Computed values

## TlHoF6 (space group R-3)
r²SCAN results
hole eff. mass (ab plane): 1.8 m_0
hole effective mass along the c axis: 1.6 m_0

## TlSmGeS4 (space group P21/m)
r2SCAN+rVV10 results
m_h* along b: 0.49 m_0
m_h* (19° from a): 2.8 m_0
hole effective mass at 19° from the c* axis: 3.3 m_0

## Rb2MoSe2S (space group C2/m)
r2SCAN+rVV10 results
m_h* along b: 1.9 m_0
hole effective mass at 3° from the normal to the bc plane: 3.8 m_0
hole effective mass at 3 degrees from the crystallographic c direction: 4.8 m_0

## RbBe2F5 (space group C2)
r²SCAN results
hole effective mass at 22 degrees from the crystallographic c direction: 5.9 m_0
m_h* along b: 8.6 m_0
hole mass m_h at 12 degrees from [101]: 34 m_0

## Zn2Ti3O8 (space group C2/m)
r²SCAN results
hole effective mass at 19° from the normal to the bc plane: 1.3 m_0
hole effective mass at 19 degrees from the crystallographic c direction: 2.5 m_0
m_h* along b: 6.0 m_0

## CaLaNpO6 (space group P-31c)
r²SCAN results
hole eff. mass (ab plane): 7.8 m_0
hole effective mass along the c axis: 1.5 m_0

## Li5PS4F2 (space group Amm2)
r²SCAN results
m_h* along b: 0.70 m_0
hole effective mass along the c axis: 2.6 m_0
m_h* (∥ a): 2.6 m_0

## MgAlF5 (space group C2/c)
r²SCAN results
hole effective mass perpendicular to the bc plane: 2.6 m_0
m_h* along b: 3.8 m_0
hole effective mass along the c axis: 12 m_0